First-principles data

We ran HSE06 on a Si–Cd defect pair (Si_{Ga}–Cd_{Ga}) in wurtzite GaN (remark: shallow levels aren't counted) and found that its highest charge state in which the defect is stable is 1 e and its most negative stable charge state is 0 e.
When the Sb–vacancy pair (E center) (Va_{Si}–Sb_{Si}) in diamond cubic Si is calculated with HSE06 (remark: shallow levels aren't counted), the highest charge state in which the defect is stable is 1 e and the most negative stable charge state is -2 e.
We ran HSE06 on an Y–La defect pair (Y_{Ca}–La_{Ca}) in CaF2 (Fm-3m) (remark: shallow levels aren't counted) and found that its highest charge state in which the defect is stable is 2 e.
When a P–Al defect pair (P_{Si}–Al_{Si}) in zircon (ZrSiO4) is calculated with HSE06 (remark: shallow levels aren't counted), the highest charge state in which the defect is stable is 1 e and the most negative stable charge state is -2 e.